First-principles data

NbIrPb [F-43m]
functional: PET-MAD-S 1.6 (machine-learned potential)
unit-cell volume (Z = 4): 249.4 Å³

Zr5SnN8 [F-43m]
functional: HSE06
unit-cell volume: 752.0 Å³
number of formula units Z: 4

Cu2ZrTe3 [C2/m]
functional: PBEsol
unit-cell volume: 577.0 Å³
number of atoms in the cell: 24

rhombohedral InLaS2 [R-3m, No. 166]
functional: AM05
unit-cell volume (hexagonal axes): 323.4 Å³
number of formula units Z: 3
volume per atom: 26.95 Å³

monoclinic Cs2Na2Sb2O5 [Cm, No. 8]
functional: MACE-MPA-0 (machine-learned potential)
unit-cell volume: 565.4 Å³
number of atoms in the cell: 22

orthorhombic Ti3AlO [Cmcm, No. 63]
functional: r²SCAN
unit-cell volume: 274.0 Å³
number of formula units Z: 4

Rb3SbSeTe3 [R3m]
functional: r²SCAN
unit-cell volume (hexagonal axes): 1011 Å³
number of formula units Z: 3

orthorhombic Zr3NiGe2Si2 [Pmm2, No. 25]
functional: BEEF-vdW
unit-cell volume (Z = 1): 139.3 Å³

HfMoZr4N6 [Pm]
functional: r²SCAN
unit-cell volume (Z = 1): 139.9 Å³

tetragonal Os2Au3GaAl2 [P4/mmm, No. 123]
functional: PBEsol
unit-cell volume (Z = 1): 119.2 Å³

hexagonal BaAu3Cu2 [P6/mmm, No. 191]
functional: r²SCAN
unit-cell volume (Z = 1): 119.9 Å³

orthorhombic tin monosulfide [Pnma, No. 62]
functional: PET-OMAD-S (machine-learned potential)
remark: doubtful: it relaxed to a cell whose proportions differ from the given one's by over 8%
unit-cell volume (Z = 4): 185.8 Å³
volume per atom: 23.23 Å³